Compound; Symmetry; Case; Functional; Remark; Magnetic moment [μB/atom]; experiment
Ca2ZnMnO5; Cmc2_1, #36; -; r2SCAN+U; -; 0.33; -
GaSiSb; Imm2; -; r2SCAN+rVV10; -; 0.00; -
fcc Ca; Fm-3m, #225; -; BEEF-vdW; -; 0.00; -
PtCo3B2; Fmm2, #42; -; LDA; -; 0.43; -
Mn2CoZnC; P4/mmm, #123; -; PBEsol+SOC; -; 0.98; -
Ca3Cd7(OH)10Cl10; P3m1, #156; -; HSE06+D3; -; 0.00; -
LaMoO4; Cmcm; -; r2SCAN+U; -; 0.00; -
beta-white P; -; -; r2SCAN+rVV10; -; 0.00; -
HfAs2; Pnma, #62; -; r2SCAN+rVV10; -; 0.00; -
CrPd15Zn4; P4/mmm; -; r2SCAN; -; 0.00; -
CuGa3P2Se2; Fmm2, #42; -; r2SCAN; -; 0.00; -
Ca2RhTiO6; P2_1/c, #14; -; r2SCAN; -; 0.10; -
L12 Ni3Pt; -; -; r2SCAN; -; 0.68; "saturation moment per atom 0.38 μB (Cu3Au type (L1_2), ordered, annealed, ordered; extrapolated to 0 K)"
SmNi2P2; Fmmm, #69; +3% biaxial strain in the (001) plane; HSE03; -; 0.00; -
Ag3ZnCl6; Cmc2_1, #36; -; r2SCAN; -; 0.00; -
Fe6InSi; R-3m; -; r2SCAN; -; 1.87; -
FePdMg2N; P4/mmm, #123; -; PBEsol; -; 0.03; -
Mg3CoBr8; R-3m; -; r2SCAN+U+rVV10; -; 0.00; -
C12H16Cl2CuN8; C2/c, #15; -; r2SCAN+rVV10; -; 0.03; -
cubic sodium tungsten bronze (NaWO3); -; -; r2SCAN; -; 0.00; -
MnGeO3; R32, #155; -; AM05; not the ground state; 1.00; -
PtTiF7; P1; -; r2SCAN+rVV10; -; 0.00; -
CuGaAlPN4; Pc, #7; -; r2SCAN; -; 0.00; -
K2MnInBr6; P-1; -; r2SCAN+U+rVV10; -; 0.00; -